First-principles data

Formula; Symmetry; Case; Functional; Remark; Result
α-Sn; -; -2.4% axial strain along [110] at fixed cross-section; r2SCAN; -; "⟨dNN⟩ 2.814 angstrom; minimum first-shell distance around Sn 2.814 angstrom; maximum first-shell Sn–neighbour separation r_max 2.829 angstrom"
BaSe; Fm-3m, no. 225; with the lattice vectors of PbSe; PBEsol; -; "⟨dNN⟩ 3.051 angstrom; average nearest-neighbor distance at the 6-coordinate Ba site 3.051 angstrom"
(100) B19 PtTi surface; Pmma, no. 51; film thickness 6.9 Å; PBEsol; -; "⟨dNN⟩ 2.659 angstrom; extent of the slab's atomic coordinates along the surface normal 4.656 angstrom; minimum nearest-neighbour distance 2.615 angstrom"
D022 VAl3; I4/mmm; +3% biaxial strain in the (001) plane, other dimensions held; r2SCAN; -; "⟨dNN⟩ 2.727 angstrom; minimum first-shell distance around V 2.727 angstrom; maximum first-shell V–neighbour separation r_max 2.822 angstrom"
Pt3Lu; Pm-3m, no. 221; with the lattice vectors of ScPt3; PBEsol; -; "⟨dNN⟩ 2.795 angstrom; average nearest-neighbor distance at the 12-coordinate Lu site 2.795 angstrom"
(0001) Ru9Nb2Ta surface; P-3m1, no. 164; film thickness 6.7 Å; PBEsol; -; "⟨dNN⟩ 2.649 angstrom; extent of the slab's atomic coordinates along the surface normal 4.308 angstrom; minimum nearest-neighbour distance 2.629 angstrom"
AlAs; -; (10-10) thin film, about 14 Å thick, with antimony in place of the outermost arsenic; PBEsol; -; "⟨dNN⟩ 2.469 angstrom; geometric thickness (center to center of the outermost atoms) 12.70 angstrom; substituent–host NN distance in the slab 2.555 angstrom"
ZnHg3SSe3; R3m, no. 160; with the lattice vectors of Cd3ZnSSe3; PBE; -; "⟨dNN⟩ 2.496 angstrom; average nearest-neighbor distance at the 4-coordinate Hg site 2.657 angstrom"
Mg4IBr7; -; sheet; LDA; -; "⟨dNN⟩ 2.656 angstrom; geometric thickness (center to center of the outermost atoms) 3.286 angstrom; lattice parameter a 7.594 angstrom; average bond length from I to its 3 closest atoms 2.843 angstrom; average bond length from Br to its 3 closest atoms 2.642 angstrom"
(110) FeCrV2 surface; P4/mmm, no. 123; film thickness 6.0 Å; PBEsol; doubtful; "⟨dNN⟩ 2.418 angstrom; extent of the slab's atomic coordinates along the surface normal 4.023 angstrom; minimum nearest-neighbour distance 2.344 angstrom"
B3N2As; I-4m2, no. 119; (001) in-plane biaxial strain of +1.6%, no out-of-plane cell relaxation; PBEsol; -; "⟨dNN⟩ 1.718 angstrom; minimum first-shell distance around As 1.964 angstrom; maximum first-shell As–neighbour separation r_max 1.964 angstrom"
M'-TaYO4; -; +2% axial strain along [010] at fixed cross-section; PBE; -; "⟨dNN⟩ 1.994 angstrom; minimum first-shell distance around O 1.890 angstrom; maximum first-shell O–neighbour separation r_max 2.010 angstrom"
Al2GaP2As; P3m1, no. 156; (0001) in-plane biaxial strain of +3%, no out-of-plane cell relaxation; PBEsol; -; "⟨dNN⟩ 2.413 angstrom; minimum first-shell distance around Al 2.387 angstrom; maximum first-shell Al–neighbour separation r_max 2.472 angstrom"
(100) VAlO4 surface; I-4m2, no. 119; film thickness 5.5 Å; PBE; -; "⟨dNN⟩ 1.773 angstrom; extent of the slab's atomic coordinates along the surface normal 5.394 angstrom; minimum nearest-neighbour distance 1.602 angstrom"
In2Sn; Fm-3m, no. 225; with the lattice vectors of AuIn2; PBEsol; -; "⟨dNN⟩ 2.834 angstrom; average nearest-neighbor distance at the 8-coordinate Sn site 2.834 angstrom"
LaLiSi3; I4mm; on the lattice of LaRhSi3; PBEsol; -; "⟨dNN⟩ 2.588 angstrom; average nearest-neighbor distance at the 5-coordinate Li site 2.453 angstrom"
AgMg2; -; (001) thin film, about 10 Å thick, with lithium in place of the outermost magnesium; PBEsol; -; "⟨dNN⟩ 2.786 angstrom; geometric thickness (center to center of the outermost atoms) 8.048 angstrom; substituent–host NN distance in the slab 2.778 angstrom"
zinc blende ZnS; F-43m, no. 216; +1.5% axial strain along [111] at fixed cross-section; PBEsol; -; "⟨dNN⟩ 2.327 angstrom; minimum first-shell distance around Zn 2.327 angstrom; maximum first-shell Zn–neighbour separation r_max 2.335 angstrom"
(10-10) Cu2Ag surface; P-3m1, no. 164; film thickness 7.0 Å; r2SCAN; -; "⟨dNN⟩ 2.515 angstrom; extent of the slab's atomic coordinates along the surface normal 5.471 angstrom; minimum nearest-neighbour distance 2.439 angstrom"
(110) zinc blende InAs surface; F-43m, no. 216; film thickness 4.3 Å; PBEsol; -; "⟨dNN⟩ 2.587 angstrom; extent of the slab's atomic coordinates along the surface normal 2.718 angstrom; minimum nearest-neighbour distance 2.587 angstrom"
TiNbN2; P-6m2; on the lattice of TiMoN2; PBEsol; -; "⟨dNN⟩ 2.134 angstrom; average nearest-neighbor distance at the 6-coordinate Nb site 2.166 angstrom"
fluorite CdF2; Fm-3m, no. 225; (001) in-plane biaxial strain of +2.25%, no out-of-plane cell relaxation; PBEsol; -; "⟨dNN⟩ 2.363 angstrom; minimum first-shell distance around Cd 2.363 angstrom; maximum first-shell Cd–neighbour separation r_max 2.363 angstrom"
hexagonal close-packed Zr; -; (0001) in-plane biaxial strain of +2%, no out-of-plane cell relaxation; PBEsol; -; "⟨dNN⟩ 3.174 angstrom; minimum first-shell distance around Zr 3.174 angstrom; maximum first-shell Zr–neighbour separation r_max 3.245 angstrom"
Ti2CO; R-3m; on the lattice of Ti2CN; PBEsol; -; "⟨dNN⟩ 2.098 angstrom; average nearest-neighbor distance at the 6-coordinate O site 2.180 angstrom"